Compound & Space group & Theory & Result \\
\hline
Tb3FeAlS7 & P63 & r2SCAN meta-GGA & conduction-band density-of-states effective mass 7.0 m_0; conduction-band effective DOS at room temperature 4.6e+20 per cm³; separation between the lowest conduction band and the next one of the same spin 0.21 eV; hole effective mass m$_p$* 4.1 m_0; density of states effective mass of holes 4.0 m_0; 300 K effective density of valence-band states N$_V$ 2e+20 per cm³ \\
francium potassium ruthenium fluoride (Fr$_2$KRuF$_6$) & Fm$\bar{3}$m & r2SCAN meta-GGA & conduction-band density-of-states effective mass 6.7 m_0; conduction-band effective DOS at room temperature 4.3e+20 per cm³; separation between the lowest conduction band and the next one of the same spin 1.69 eV; opposite-spin CB edge relative to the overall CB minimum 1.55 eV; hole effective mass m$_p$* 35 m_0; density of states effective mass of holes 24 m_0 \\
KMnNpTe3 & P21/m & r2SCAN+rVV10 & conduction-band density-of-states effective mass 4.0 m_0; conduction-band effective DOS at room temperature 2e+20 per cm³; separation between the lowest conduction band and the next one of the same spin 0.00 eV; hole effective mass m$_p$* 0.72 m_0; density of states effective mass of holes 2.7 m_0; 300 K effective density of valence-band states N$_V$ 1.1e+20 per cm³ \\
scandium aluminum fluoride (ScAl$_2$F$_9$) & P$\bar{3}$m1 & r2SCAN meta-GGA & conduction-band density-of-states effective mass 42 m_0; conduction-band effective DOS at room temperature 6.9e+21 per cm³; splitting between the lowest and second-lowest conduction bands 0.00 eV; hole effective mass m$_p$* 3.4 m_0; density of states effective mass of holes 15 m_0; 300 K effective density of valence-band states N$_V$ 1.5e+21 per cm³ \\
cesium lithium protactinium telluride (CsLiPaTe$_3$) & P2$_1$/m & r2SCAN+rVV10 & conduction-band density-of-states effective mass 11 m_0; conduction-band effective DOS at room temperature 8.9e+20 per cm³; separation between the lowest conduction band and the next one of the same spin 0.04 eV; density of states effective mass of holes 18 m_0; 300 K effective density of valence-band states N$_V$ 1.9e+21 per cm³; splitting between the top valence band and the next same-spin band 0.04 eV \\
Cs$_3$SbCl$_2$F$_6$ & C2/m & r2SCAN meta-GGA & conduction-band density-of-states effective mass 1.2 m_0; conduction-band effective DOS at room temperature 3.3e+19 per cm³; splitting between the lowest and second-lowest conduction bands 1.83 eV; hole effective mass m$_p$* 11 m_0; density of states effective mass of holes 15 m_0; 300 K effective density of valence-band states N$_V$ 1.4e+21 per cm³ \\
Pb$_2$SICl & P3m1 & r2SCAN+rVV10 & conduction-band density-of-states effective mass 0.39 m_0; conduction-band effective DOS at room temperature 6.2e+18 per cm³; splitting between the lowest and second-lowest conduction bands 0.40 eV; hole effective mass m$_p$* 1.2 m_0; density of states effective mass of holes 1.8 m_0; 300 K effective density of valence-band states N$_V$ 6e+19 per cm³ \\
barium titanium vanadium oxide (BaTiV$_2$O$_8$) & C2/m & r2SCAN meta-GGA & conduction-band density-of-states effective mass 1.6 m_0; conduction-band effective DOS at room temperature 4.9e+19 per cm³; splitting between the lowest and second-lowest conduction bands 0.41 eV; hole effective mass m$_p$* 2.9 m_0; density of states effective mass of holes 4.7 m_0; 300 K effective density of valence-band states N$_V$ 2.5e+20 per cm³ \\
C$_{12}$H$_{14}$N$_2$O$_3$ & P$\bar{1}$ & r2SCAN+rVV10 & conduction-band density-of-states effective mass 9.7 m_0; conduction-band effective DOS at room temperature 7.6e+20 per cm³; splitting between the lowest and second-lowest conduction bands 0.00 eV; hole effective mass m$_p$* 12 m_0; density of states effective mass of holes 12 m_0; 300 K effective density of valence-band states N$_V$ 1.1e+21 per cm³ \\
tungsten molybdenum oxide (WMo$_2$O$_6$) & P4$_2$/mnm & r2SCAN+U & conduction-band density-of-states effective mass 0.97 m_0; conduction-band effective DOS at room temperature 2.4e+19 per cm³; separation between the lowest conduction band and the next one of the same spin 0.38 eV; hole effective mass m$_p$* 2.8 m_0; density of states effective mass of holes 7.0 m_0; 300 K effective density of valence-band states N$_V$ 4.6e+20 per cm³ \\
rubidium nickel chromium oxide (RbNiCr$_2$O$_8$) & P$\bar{3}$ & r2SCAN+U & conduction-band density-of-states effective mass 9.9 m_0; conduction-band effective DOS at room temperature 7.8e+20 per cm³; separation between the lowest conduction band and the next one of the same spin 1.89 eV; opposite-spin CB edge relative to the overall CB minimum 1.37 eV; hole effective mass m$_p$* 3.3 m_0; density of states effective mass of holes 4.5 m_0 \\
C$_{12}$H$_{38}$B$_4$N$_2$O$_6$ & P$\bar{1}$ & r2SCAN+rVV10 & conduction-band density-of-states effective mass 2.0 m_0; conduction-band effective DOS at room temperature 7e+19 per cm³; splitting between the lowest and second-lowest conduction bands 0.25 eV; hole effective mass m$_p$* 16 m_0; density of states effective mass of holes 12 m_0; 300 K effective density of valence-band states N$_V$ 1e+21 per cm³ \\
C$_7$H$_5$ClN$_2$O$_2$ & P$\bar{1}$ & r2SCAN+rVV10 & conduction-band density-of-states effective mass 3.4 m_0; conduction-band effective DOS at room temperature 1.6e+20 per cm³; splitting between the lowest and second-lowest conduction bands 0.18 eV; hole effective mass m$_p$* 2.4 m_0; density of states effective mass of holes 3.9 m_0; 300 K effective density of valence-band states N$_V$ 1.9e+20 per cm³ \\
sodium scandium chloride (NaScCl$_4$) & Pbcn & r2SCAN+rVV10 & conduction-band density-of-states effective mass 13 m_0; conduction-band effective DOS at room temperature 1.2e+21 per cm³; splitting between the lowest and second-lowest conduction bands 0.00 eV; hole effective mass m$_p$* 6.5 m_0; density of states effective mass of holes 5.6 m_0; 300 K effective density of valence-band states N$_V$ 3.3e+20 per cm³ \\
rubidium beryllium chloride (RbBeCl$_3$) & Cmc2$_1$ & r2SCAN+rVV10 & conduction-band density-of-states effective mass 0.45 m_0; conduction-band effective DOS at room temperature 7.5e+18 per cm³; splitting between the lowest and second-lowest conduction bands 0.71 eV; hole effective mass m$_p$* 2.1 m_0; density of states effective mass of holes 3.8 m_0; 300 K effective density of valence-band states N$_V$ 1.9e+20 per cm³ \\
KDyP$_4$O$_{12}$ & C2/c & r2SCAN meta-GGA & conduction-band density-of-states effective mass 0.52 m_0; conduction-band effective DOS at room temperature 9.3e+18 per cm³; splitting between the lowest and second-lowest conduction bands 0.64 eV; hole effective mass m$_p$* 8.6 m_0; density of states effective mass of holes 11 m_0; 300 K effective density of valence-band states N$_V$ 8.7e+20 per cm³ \\
zinc blödite (Na$_2$Zn(SO$_4$)$_2$·4H$_2$O) & - & r2SCAN meta-GGA & conduction-band density-of-states effective mass 0.52 m_0; conduction-band effective DOS at room temperature 9.5e+18 per cm³; splitting between the lowest and second-lowest conduction bands 1.22 eV; hole effective mass m$_p$* 16 m_0; density of states effective mass of holes 15 m_0; 300 K effective density of valence-band states N$_V$ 1.5e+21 per cm³ \\
Mg$_2$RhO$_2$(BO$_3$) & Pbam & r2SCAN meta-GGA & conduction-band density-of-states effective mass 2.5 m_0; conduction-band effective DOS at room temperature 9.8e+19 per cm³; splitting between the lowest and second-lowest conduction bands 0.07 eV; hole effective mass m$_p$* 4.3 m_0; density of states effective mass of holes 6.3 m_0; 300 K effective density of valence-band states N$_V$ 3.9e+20 per cm³ \\
FrMgPO4·6H2O & F-43m, no. 216 & r2SCAN meta-GGA & conduction-band density-of-states effective mass 0.48 m_0; conduction-band effective DOS at room temperature 8.3e+18 per cm³; splitting between the lowest and second-lowest conduction bands 2.57 eV; hole effective mass m$_p$* 4.6 m_0; density of states effective mass of holes 12 m_0; 300 K effective density of valence-band states N$_V$ 1.1e+21 per cm³ \\
Ag3NbTe4 & P-43m & r2SCAN+rVV10 & conduction-band density-of-states effective mass 2.4 m_0; conduction-band effective DOS at room temperature 9.3e+19 per cm³; splitting between the lowest and second-lowest conduction bands 0.28 eV; hole effective mass m$_p$* 0.58 m_0; density of states effective mass of holes 1.4 m_0; 300 K effective density of valence-band states N$_V$ 4.1e+19 per cm³ \\
intermetallic Nb$_4$Pt$_5$Sn$_5$ & I$\bar{4}$ & r2SCAN meta-GGA & conduction-band density-of-states effective mass 1.3 m_0; conduction-band effective DOS at room temperature 3.8e+19 per cm³; splitting between the lowest and second-lowest conduction bands 0.22 eV; hole effective mass m$_p$* 2.0 m_0; density of states effective mass of holes 5.8 m_0; 300 K effective density of valence-band states N$_V$ 3.5e+20 per cm³ \\
barium silver tantalum oxide (Ba$_3$AgTa$_2$O$_9$) & C2/m & r2SCAN meta-GGA & conduction-band density-of-states effective mass 3.2 m_0; conduction-band effective DOS at room temperature 1.4e+20 per cm³; separation between the lowest conduction band and the next one of the same spin 2.76 eV; hole effective mass m$_p$* 0.90 m_0; density of states effective mass of holes 2.7 m_0; 300 K effective density of valence-band states N$_V$ 1.1e+20 per cm³ \\
barium protactinium niobium oxide (BaPaNbO$_6$) & P$\bar{3}$1c & r2SCAN meta-GGA & conduction-band density-of-states effective mass 14 m_0; conduction-band effective DOS at room temperature 1.4e+21 per cm³; splitting between the lowest and second-lowest conduction bands 0.00 eV; hole effective mass m$_p$* 2.6 m_0; density of states effective mass of holes 5.0 m_0; 300 K effective density of valence-band states N$_V$ 2.8e+20 per cm³ \\
BaZn2As2 & P-3m1 & r2SCAN meta-GGA & conduction-band density-of-states effective mass 0.39 m_0; conduction-band effective DOS at room temperature 6.1e+18 per cm³; splitting between the lowest and second-lowest conduction bands 0.50 eV; hole effective mass m$_p$* 0.35 m_0; density of states effective mass of holes 0.71 m_0; 300 K effective density of valence-band states N$_V$ 1.5e+19 per cm³ \\
C$_8$H$_6$Cl$_2$CuN$_2$ & C2/m & r2SCAN+rVV10 & conduction-band density-of-states effective mass 13 m_0; conduction-band effective DOS at room temperature 1.1e+21 per cm³; separation between the lowest conduction band and the next one of the same spin 0.00 eV; hole effective mass m$_p$* 10 m_0; density of states effective mass of holes 16 m_0; 300 K effective density of valence-band states N$_V$ 1.5e+21 per cm³ \\
C18H19N & C2 & r2SCAN+rVV10 & conduction-band density-of-states effective mass 11 m_0; conduction-band effective DOS at room temperature 9.2e+20 per cm³; splitting between the lowest and second-lowest conduction bands 0.01 eV; hole effective mass m$_p$* 18 m_0; density of states effective mass of holes 9.3 m_0; 300 K effective density of valence-band states N$_V$ 7.1e+20 per cm³ \\
potassium manganese bromide (KMnBr$_5$) & P$\bar{1}$ & r2SCAN+U+rVV10 & conduction-band density-of-states effective mass 2.7 m_0; conduction-band effective DOS at room temperature 1.1e+20 per cm³; separation between the lowest conduction band and the next one of the same spin 0.43 eV; opposite-spin CB edge relative to the overall CB minimum 0.76 eV; hole effective mass m$_p$* 2.6 m_0; density of states effective mass of holes 4.8 m_0 \\
cesium rubidium copper fluoride (Cs$_2$RbCuF$_6$) & Fm$\bar{3}$m & r2SCAN meta-GGA & conduction-band density-of-states effective mass 39 m_0; conduction-band effective DOS at room temperature 6e+21 per cm³; separation between the lowest conduction band and the next one of the same spin 0.00 eV; density of states effective mass of holes 40 m_0; 300 K effective density of valence-band states N$_V$ 6.4e+21 per cm³; splitting between the top valence band and the next same-spin band 0.00 eV \\
potassium gadolinium magnesium telluride (KGdMgTe$_3$) & Cmcm & r2SCAN+rVV10 & conduction-band density-of-states effective mass 18 m_0; conduction-band effective DOS at room temperature 1.9e+21 per cm³; separation between the lowest conduction band and the next one of the same spin 0.00 eV; hole effective mass m$_p$* 0.78 m_0; density of states effective mass of holes 1.3 m_0; 300 K effective density of valence-band states N$_V$ 3.8e+19 per cm³ \\
YBe$_2$B$_4$O$_8$(BO$_3$) & Pna2$_1$ & r2SCAN meta-GGA & conduction-band density-of-states effective mass 1.2 m_0; conduction-band effective DOS at room temperature 3.3e+19 per cm³; splitting between the lowest and second-lowest conduction bands 0.00 eV; hole effective mass m$_p$* 8.1 m_0; density of states effective mass of holes 11 m_0; 300 K effective density of valence-band states N$_V$ 8.8e+20 per cm³ \\
C11H11CdNO5 & P-1 & r2SCAN+rVV10 & conduction-band density-of-states effective mass 14 m_0; conduction-band effective DOS at room temperature 1.3e+21 per cm³; splitting between the lowest and second-lowest conduction bands 0.23 eV; hole effective mass m$_p$* 12 m_0; density of states effective mass of holes 10 m_0; 300 K effective density of valence-band states N$_V$ 8.5e+20 per cm³ \\
LaTaN$_2$S & P4mm & r2SCAN meta-GGA & conduction-band density-of-states effective mass 0.79 m_0; conduction-band effective DOS at room temperature 1.8e+19 per cm³; splitting between the lowest and second-lowest conduction bands 1.63 eV; hole effective mass m$_p$* 1.7 m_0; density of states effective mass of holes 4.2 m_0; 300 K effective density of valence-band states N$_V$ 2.2e+20 per cm³ \\